Computed values

| Formula | Space group | Functional | Unit-cell volume (40 atoms) [Å³] | Volume per atom [Å³] |
|---|---|---|---|---|
| Ba2TiNbO6 | Fm-3m | r2SCAN+rVV10 | 526.4 | 13.16 |